According to r2SCAN, ordered FrBr0.4I0.6 [#12] has a cell volume of 1159 Å³ and a number of atoms in the cell of 20. According to PBEsol, BaEu4La [#123] has a unit cell volume of 238.1 Å³ and a number of atoms in the cell of 6. According to r2SCAN, Ba2AgSb [#225] has a unit-cell volume of 581.9 Å³ and a number of formula units Z of 4. According to MACE-MPA-0 (machine-learned potential), Cr7Se8 [C2/m] has a unit cell volume (Z = 2) of 583.9 Å³. At the r2SCAN level, LuNi2B2C [#139] shows a cell volume of 124.8 Å³, a number of atoms in the cell of 12 and a volume per atom of 10.40 Å³. At the PBE level, FeMoGe2 [#4] shows a unit cell volume (8 atoms) of 116.3 Å³. According to r2SCAN, double perovskite Ba2MgMoO6 has a unit cell volume (40 atoms) of 530.5 Å³. At the rVV10 level, Pb2LaNbO6 [Pmm2] shows a volume of the unit cell (10 atoms) of 177.6 Å³ and a volume per atom of 17.76 Å³. According to r2SCAN+U, BaCrTeO6 [C2] has a unit cell volume of 266.0 Å³ and a number of atoms in the cell of 18. According to r2SCAN, Na3Al3(BO3)4 [I-43d] has a volume of the conventional unit cell (88 atoms) of 1082 Å³. At the MACE-MPA-0 (machine-learned potential) level, KLiCdO2 [#156] shows a cell volume V (Z = 1) of 76.13 Å³. At the rVV10 level, GeSe2O8 [#12] shows a conventional cell volume of 309.9 Å³ and a number of formula units Z of 2. At the PET-OMat-S (machine-learned potential) level, Mg8Pt2Bi3 [#65] shows a volume of the conventional unit cell of 634.1 Å³, a number of formula units Z of 2 and a volume per atom of 24.39 Å³. At the HSE06 level, CrNi2 [#63] shows a cell volume (Z = 4) of 125.8 Å³. At the r2SCAN+D3(BJ)-ATM level, ScZn2SbO6 [#146] shows a cell volume V (hexagonal axes, 30 atoms) of 330.5 Å³ and a volume per atom of 11.02 Å³. At the PBE level, TlF [#63] shows a unit cell volume of 189.7 Å³, a number of formula units Z of 4 and a volume per atom of 23.71 Å³. At the PBEsol level, CuPt-ordered InAs0.5Sb0.5 shows a unit cell volume (hexagonal axes, 12 atoms) of 375.9 Å³. According to PBEsol, InAl2As3 [#119] has a unit cell volume (Z = 2) of 293.7 Å³. According to r2SCAN, ZnAl2SiN4 [#121] has a volume of the conventional unit cell (Z = 2) of 165.1 Å³. At the PBEsol level, B1 RbI shows a conventional cell volume (8 atoms) of 389.1 Å³. At the PBEsol level, Ti6SeO5 [#189] shows a volume of the conventional unit cell (12 atoms) of 127.8 Å³. According to LDA, Ba4Sn2Bi5 [P2/m] has a volume of the conventional unit cell (Z = 1) of 394.1 Å³. According to r2SCAN, Y4ZnGa3 [#44] has a volume of the unit cell (16 atoms) of 382.2 Å³. According to r2SCAN, Bi15Zr16SbO56 [#166] has a cell volume (hexagonal axes) of 3765 Å³ and a number of atoms in the cell of 264. According to r2SCANh, SrP3 [C2/m] has a unit cell volume of 360.7 Å³ and a number of atoms in the cell of 16. At the r2SCAN level, Nb2VCu2 [#69] shows a volume of the unit cell (20 atoms) of 291.6 Å³. According to PW91, TaInS2 [#187] has a unit cell volume of 86.62 Å³ and a number of atoms in the cell of 4. According to LDA, Re3Rh5 [#25] has a cell volume V of 109.3 Å³ and a number of atoms in the cell of 8. At the vdW-DF-cx level, TiCl4 [#121] shows a unit-cell volume (10 atoms) of 296.1 Å³. At the SevenNet-0 (machine-learned potential) level, Ba6SnPbO2 [#225] shows a volume of the unit cell of 1359 Å³ and a number of formula units Z of 4. According to r2SCAN+rVV10, Y8PtGe3Te4 [#166] has a unit-cell volume (hexagonal axes) of 1305 Å³ and a number of formula units Z of 3. At the HSEsol level, RuAgZnSn [#216] shows a cell volume (Z = 4) of 252.0 Å³ and a volume per atom of 15.75 Å³.